Computed values

formula, space group, method, theoretical least direct gap [eV]
La2TeS2, P-3m1, HSE, 3.05